{"compound": "tetragonal TlInSe₂", "space_group": "I4/mcm", "method": "r2SCAN+rVV10", "cell volume V [Å³]": 445.6, "number of formula units Z": 4}
{"compound": "Ta₃TiMo₅", "space_group": "Cm", "method": "PBEsol", "cell volume V [Å³]": 288.5, "number of atoms in the cell": 18}
{"compound": "Cd₂HgS₂Se", "space_group": "Imm2", "method": "PET-OMAD-S (machine-learned potential)", "volume of the conventional unit cell (Z = 2) [Å³]": 312.2}
{"compound": "ScGaZnO₄", "space_group": "R3m", "method": "r2SCAN", "volume of the conventional unit cell (hexagonal axes, Z = 3) [Å³]": 236.5}
{"compound": "TiNbGe₄", "space_group": "F222", "method": "r2SCAN", "volume of the conventional unit cell (Z = 4) [Å³]": 384.5, "volume per atom [Å³]": 16.02}
{"compound": "LiCoAsO₄", "space_group": "Pc", "method": "PBE", "cell volume [Å³]": 186.8, "number of atoms in the cell": 14}
{"compound": "Ta", "space_group": "Im-3m", "method": "PBE", "unit-cell volume [Å³]": 36.58, "number of atoms in the cell": 2, "volume per atom [Å³]": 18.29}
{"compound": "Cs₂Rb₂OBr₂", "space_group": "I4/mmm", "method": "SevenNet-0 (machine-learned potential)", "unit-cell volume [Å³]": 567.2, "number of atoms in the cell": 14, "volume per atom [Å³]": 40.52}
{"compound": "BaIrSnO6", "space_group": "P312", "method": "TM", "unit cell volume [Å³]": 142.9, "number of atoms in the cell": 9}
{"compound": "BaCu2S2", "space_group": "I41/amd", "method": "r2SCAN", "unit cell volume (Z = 4) [Å³]": 500.0, "volume per atom [Å³]": 25.00}
{"compound": "ZnCNi3", "space_group": "Pm-3m", "method": "MACE-MPA-0 (machine-learned potential)", "cell volume (Z = 1) [Å³]": 52.93}
{"compound": "NiCoSi", "space_group": "P4/nmm", "method": "MACE-MPA-0 (machine-learned potential)", "cell volume [Å³]": 69.33, "number of formula units Z": 2}
{"compound": "Al₂Ge₂O₇", "space_group": "C2/c", "method": "PBEsol", "cell volume (Z = 4) [Å³]": 508.2}
{"compound": "KAu", "space_group": "P6₃/mmc", "method": "BEEF-vdW", "conventional cell volume [Å³]": 147.5, "number of formula units Z": 2}
{"compound": "Cd₂Ge₂P₃Sb", "space_group": "C2", "method": "r2SCAN", "unit cell volume [Å³]": 391.9, "number of atoms in the cell": 16, "volume per atom [Å³]": 24.49}
{"compound": "Zr2MoC2N", "space_group": "P-3m1", "method": "r2SCAN", "unit cell volume (6 atoms) [Å³]": 70.59}
{"compound": "Fe₂Mn", "space_group": "Cmcm", "method": "MEAM (force field)", "cell volume V [Å³]": 143.9, "number of formula units Z": 4}
{"compound": "CoPtBe₂", "space_group": "Fm3̄m", "method": "PBEsol", "cell volume (16 atoms) [Å³]": 156.6, "volume per atom [Å³]": 9.790}
{"compound": "Ga₂SeS", "space_group": "R3m", "method": "PBE+D3(BJ)", "volume of the conventional unit cell (hexagonal axes) [Å³]": 278.4, "number of formula units Z": 3}
{"compound": "Mg₃IrAu₂", "space_group": "P4/mmm", "method": "PET-OMAD-S (machine-learned potential)", "unit-cell volume (Z = 1) [Å³]": 97.77, "volume per atom [Å³]": 16.29}
{"compound": "Sr2RuNbO6", "space_group": "P-62c", "method": "r2SCAN", "volume of the unit cell [Å³]": 512.0, "number of formula units Z": 4, "volume per atom [Å³]": 12.80}
{"compound": "NbC", "space_group": "P6̄m2", "method": "PBEsol", "unit-cell volume (Z = 1) [Å³]": 22.67}
{"compound": "V₃Cu₂", "space_group": "I4/mmm", "method": "r2SCAN", "volume of the unit cell (10 atoms) [Å³]": 127.8}
{"compound": "Pb₂SnSeTe₂", "space_group": "Imm2", "method": "PET-OMat-S (machine-learned potential)", "volume of the conventional unit cell (12 atoms) [Å³]": 394.9, "volume per atom [Å³]": 32.91}
{"compound": "Ba4Al3TiO4(PO4)4F4", "space_group": "P-1", "method": "r2SCAN", "volume of the conventional unit cell [Å³]": 451.4, "number of atoms in the cell": 36}
{"compound": "Fe₂Co₂Al", "space_group": "R3̄m", "method": "MACE-MPA-0 (machine-learned potential)", "volume of the conventional unit cell (hexagonal axes) [Å³]": 176.1, "number of formula units Z": 3}
{"compound": "Ti₃Fe₃SiAs₂", "space_group": "P6̄2m", "method": "PBE", "unit cell volume (9 atoms) [Å³]": 122.3}
{"compound": "Ti₃Pt₂Ga", "space_group": "P4/mmm", "method": "SG4", "volume of the conventional unit cell (6 atoms) [Å³]": 90.09}
{"compound": "HfMnPd₁₄", "space_group": "P4/mmm", "method": "r2SCAN", "cell volume [Å³]": 242.6, "number of atoms in the cell": 16, "volume per atom [Å³]": 15.16}
{"compound": "CrMnAs", "space_group": "F-43m", "method": "r2SCAN", "unit cell volume [Å³]": 212.5, "number of formula units Z": 4}
{"compound": "MgPtIn", "space_group": "Pnma", "method": "r2SCAN", "unit cell volume (Z = 4) [Å³]": 231.4, "volume per atom [Å³]": 19.28}
{"compound": "Ti₃Sn", "space_group": "Pm3̄m", "method": "SevenNet-l3i5 (machine-learned potential)", "conventional cell volume (Z = 1) [Å³]": 72.35}